PET-OMat-S (machine-learned potential) gives Mg2Zn5S5Se2 (space group Cm) a cell volume (28 atoms) of 615.0 Å³.
PBEsol+D3(BJ) gives KTlCl4 (space group I4_1/a, tetragonal) a cell volume (24 atoms) of 673.2 Å³.
DFT-r2SCAN predicts that TaMo2B2 (space group P4/mbm, tetragonal) has a cell volume (10 atoms) of 117.7 Å³.
DFT-r2SCAN predicts that Zn(OH)Cl (space group Pbca, orthorhombic) has a cell volume (Z = 8) of 435.5 Å³.
DFT-PBEsol gives AlInN2 (space group P-4m2, tetragonal) a cell volume of 51.06 Å³ and a number of atoms in the cell of 4.
DFT-PBEsol gives NiCu2 (space group Fm-3m, cubic) a cell volume of 157.8 Å³, a number of atoms in the cell of 12 and a volume per atom of 13.15 Å³.
HSEsol gives Ti3Ru2PtFe3Al3 (space group Imm2) a cell volume (Z = 2) of 306.8 Å³.
r2SCAN+U gives sodium barium orthovanadate (space group P3, trigonal) a cell volume (14 atoms) of 212.9 Å³ and a volume per atom of 15.21 Å³.
DFT-r2SCAN predicts that GdZnGa (space group P63mc) has a cell volume (Z = 2) of 122.5 Å³ and a volume per atom of 20.41 Å³.
DFT-r2SCAN predicts that RbSrVO4 (space group Cmcm, orthorhombic) has a cell volume of 481.0 Å³ and a number of formula units Z of 4.
DFT-HSE06 predicts that RbLiPbF6 (space group P312, trigonal) has a cell volume (9 atoms) of 161.8 Å³.
DFT-HSE06 gives Al5GaP4As2 (space group Cm) a cell volume (24 atoms) of 509.2 Å³.
r2SCAN+rVV10 predicts that Li2PtH6 (space group Fm-3m) has a cell volume (36 atoms) of 293.4 Å³.
PW91 predicts that ScNbO4 (space group P-4m2) has a cell volume (Z = 1) of 64.80 Å³.
r2SCAN+rVV10 predicts that Rb2Mg2S3 (space group C2/m, monoclinic) has a cell volume of 380.4 Å³ and a number of atoms in the cell of 14.
DFT-PBEsol gives Fe2CS (space group Pmc21) a cell volume of 77.57 Å³ and a number of atoms in the cell of 8.
DFT-r2SCAN gives MoNi5 (space group C2/m) a cell volume (12 atoms) of 134.2 Å³ and a volume per atom of 11.18 Å³.
EAM (force field) gives Fe2CoNi (space group I4/mmm, tetragonal) a cell volume of 90.94 Å³ and a number of formula units Z of 2.
PET-OMat-S (machine-learned potential) gives KIBr2 (space group R-3m) a cell volume (hexagonal axes, 12 atoms) of 615.3 Å³.
MACE-MPA-0 (machine-learned potential) gives Sc2HfO (space group P6_3/mmc, hexagonal) a cell volume (Z = 2) of 136.7 Å³.
revPBE predicts that sphalerite-type cuprous fluoride has a cell volume (Z = 4) of 121.9 Å³ and a volume per atom of 15.24 Å³.
DFT-r2SCAN gives ScRuPdAl (space group F-43m, cubic) a cell volume of 241.9 Å³ and a number of atoms in the cell of 16.
PET-OMAD-S (machine-learned potential) gives VTiCN (space group P4/mmm, tetragonal) a cell volume (Z = 1) of 36.40 Å³.
DFT-PBEsol gives CuInO2 (space group P3m1) a cell volume (Z = 1) of 53.92 Å³ and a volume per atom of 13.48 Å³.